crystal  space group  system  method  formation energy with Fermi level at valence band top (charge +1) [eV]  formation energy with Fermi level at valence band top (charge -1) [eV]
AsBiCa₂O₆  Cmc2₁  Sm_Ca, at the chemical potential limit most favorable to the defect  r2SCAN with HSE06 band edges  -2.03  4.62